DFT results

At the r2SCAN meta-GGA level, Mg3Ag2Ga3 (Cmcm) shows a formation enthalpy of -0.12 eV per atom.
According to r2SCAN+rVV10, TlCuPuSe3 (Cmcm) has a magnetization M of 0.67 μ_B/atom.
At the HSE06 hybrid DFT level, Zn2HfO4 (P4122) shows a calculated E_gap of 4.59 eV.
At the r2SCAN meta-GGA level, Mg2Au4GaSn (R-3m) shows an optical dielectric constant (real part, 633 nm) of -27 and an imaginary relative permittivity (2nk) at 633 nm of 28.
According to r2SCAN meta-GGA, YMg6Zn6 (Immm) has a density of electronic states at ε_F of 0.24 per eV per atom.
According to HSE12, Ag3AuIn8 (Ibam) has a calculated E_gap of 0.00 eV.
At the r2SCAN meta-GGA level, the (10-11) surface of α-GaPO4 (P3121) (ending in half a plane of Ga over GaO, from the bulk band edges) shows a surface IP of 9.15 eV.
At the WC level, wurtz-stannite Cu2FeSiS4 (spins up-up-down-down) (remark: doubtful) shows a total energy with respect to the ferromagnetically initialised state of -37.69 meV per Fe atom.
According to r2SCAN meta-GGA, CaIrIn4 (Cmcm) has a density of states at the Fermi energy including spin-orbit interaction of 0.42 per eV per atom.
At the r2SCAN+SOC level, CB electrons in Ba2Te3 (P-1) (remark: The undoped crystal's own electrons and holes change the coefficient by 10 μV/K or more up to 10¹⁸ per cm³ at 900 K, and the second set's often at heavier doping and lower temperature too. Those values hang on the gap, and on giving electrons and holes the same relaxation time. r2SCAN usually makes a gap too narrow. HSE06 gives these bands a gap of 1.41 eV) shows a Seebeck coefficient S at room temperature and doping concentration 1e+18 cm⁻³ of -508 μV K⁻¹, a Seebeck coefficient S at room temperature and doping concentration 1e+19 cm⁻³ of -311 μV K⁻¹, a Seebeck coefficient S at room temperature and doping concentration 1e+20 cm⁻³ of -132 μV K⁻¹ and a Seebeck coefficient S at room temperature and doping concentration 1e+21 cm⁻³ of -40 μV K⁻¹.
At the HSE06+SOC level, p-type conduction in CaHfGe2O7 (C2) shows a Seebeck coefficient S at T = 900 K and doping concentration 1e+18 cm⁻³ of 813 μV K⁻¹, a Seebeck coefficient S at T = 900 K and doping concentration 1e+19 cm⁻³ of 615 μV K⁻¹, a Seebeck coefficient S at T = 900 K and doping concentration 1e+20 cm⁻³ of 417 μV K⁻¹ and a Seebeck coefficient S at T = 900 K and doping concentration 1e+21 cm⁻³ of 221 μV K⁻¹.
According to HSE06 hybrid DFT, CuCoSe6 (P-1) has a calculated E_gap of 0.00 eV.
According to r2SCAN meta-GGA, Ta2AuC (P6_3/mmc) has an absorptive part of the interband relative permittivity at 0.5 eV of 22, an absorptive part of the interband relative permittivity at 0.75 eV of 24, an absorptive part of the interband relative permittivity at 1 eV of 22, an absorptive part of the interband relative permittivity at 1.25 eV of 23, an absorptive part of the interband relative permittivity at 1.5 eV of 22 and an absorptive part of the interband relative permittivity at 2 eV of 19.
At the r2SCAN+rVV10 level, SrLaAuTe2S (Cmcm) shows a VBM-referenced center of mass of the occupied Te 5s partial DOS of -10.68 eV, a Te 5p orbital occupancy per atom of 4.8, a VBM-referenced center of mass of the occupied Te 5p partial DOS of -2.11 eV, a S 3p orbital occupancy per atom of 4.9 and a VBM-referenced center of mass of the occupied S 3p partial DOS of -3.24 eV.
According to r2SCAN shifted to the HSE06 gap, Li3ClF2 (Immm) has a photon energy at which the direct absorption coefficient reaches 1 μm⁻¹ of 8.42 eV, a calculated blueshift of the absorption onset from the bandgap of 0.27 eV, a photon energy at which the direct absorption coefficient reaches 10 μm⁻¹ of 9.11 eV, a 589 nm absorption coefficient due to k-conserving transitions of 0.00 per μm and an ideal solar cell efficiency for a 0.5 μm thick absorber with direct absorption only of 0.0 %.
At the r2SCAN+rVV10 level, Rb6CrP4 (P63mc) shows a Rb 4p orbital occupancy per atom of 6.0, a VBM-referenced center of mass of the occupied Rb 4p partial DOS of -12.20 eV, a Cr 3d orbital occupancy per atom of 5.1, a VBM-referenced center of mass of the occupied Cr 3d partial DOS of -2.23 eV, a P 3p orbital occupancy per atom of 4.3 and a VBM-referenced center of mass of the occupied P 3p partial DOS of -1.55 eV.
According to r2SCAN meta-GGA, Y3Mg3Cu2Ga (P-62m) has a ρλ figure of merit along the worst transport axis of 31.1 ×10⁻¹⁶ Ω m².
According to r2SCAN, of the electrons alone, at long wavelengths, InGeTe3 (R-3) has a refractive index anisotropy (Δn) of 0.910 and an index of refraction of 3.274.
At the HSE06 hybrid DFT level, TaS2 (P6_3/mmc) shows a magnitude of the largest Ta magnetic moment within atomic spheres of 0.38 μB.
According to r2SCAN+rVV10, C22H28Br2N4O2PtS2 (P-1) has a distance to the convex hull of 168 meV per atom, an E_coh of 4.69 eV per atom, a D_calc of 2.15 g/cm^3 and a spin-orbit-corrected formation energy per atom of -0.180 eV per atom.
At the r2SCAN meta-GGA level, C14H15FO3S (P-1) shows a band gap E_g neglecting spin-orbit coupling (r2SCAN) of 3.64 eV.
According to r2SCAN+rVV10, Pt2ThSe2S2 (C2/c) has a calculated direct gap E_g^dir of 0.57 eV.
At the r2SCAN meta-GGA level, BaTaO3 (Pm-3m) shows a formation enthalpy of -3.15 eV per atom.
According to PET-OMAD-S (machine-learned potential), a Pb-for-Sb substitution (Pb_Sb) in Ti7Nb3Ga3Sb3 (P-62m) (1 in 6) has an energy of substitution of 1.24 eV.
According to r2SCAN meta-GGA, Sc6NiSn2 (P-62m) has a V_zz(Ni) of 7.37 ×10²¹ V/m², an EFG asymmetry parameter η at the Ni site of 0.00, a Ni NQCC (absolute value) of 28.9 MHz, a max. NQR freq. (Ni) of 14.4 MHz, a V_zz(Sn) of 16.3 ×10²¹ V/m² and an EFG asymmetry parameter η at the Sn site of 0.00.
According to HSE06+SOC, CB electrons in tetragonal BiOBr has a Seebeck coefficient S at T = 900 K and doping concentration 1e+18 cm⁻³ of -573 μV K⁻¹, a Seebeck coefficient S at T = 900 K and doping concentration 1e+19 cm⁻³ of -376 μV K⁻¹, a Seebeck coefficient S at T = 900 K and doping concentration 1e+20 cm⁻³ of -191 μV K⁻¹ and a Seebeck coefficient S at T = 900 K and doping concentration 1e+21 cm⁻³ of -63 μV K⁻¹.
At the r2SCAN+rVV10 level, P63/mmc Ti(10-10) on Pmn21 AgCu2PS4(010) (remark: this method failed a lab check: work of separation) shows a work of separation per unit area of 3.73 J/m^2.
According to MACE-MPA-0 (machine-learned potential), a Mo-for-Pd substitution (Mo_Pd) in L12 VPd3 (1 in 24) has an energy of substitution of 0.53 eV.
At the r2SCAN+rVV10 with HSE06 band edges level, I4/mmm Na2HgO2(001) on Fm-3m MgS(100), fit 2 shows a valence band step from the substrate to the film of 0.146 eV and a conduction band step from the substrate to the film of -0.897 eV.
At the DFT (PBEsol) level, V3CP (Cmcm) (+0.5% biaxial strain in the (001) plane) shows a volume of 11.1 A^3/atom.
According to r2SCAN meta-GGA, defect chalcopyrite MnGa2S4 has a magnetization M of 0.00 μ_B/atom.
At the r2SCAN meta-GGA level, CrNi8 (I4/mmm) shows a Cr atomic magnetic moment μ(Cr) of 2.40 μB.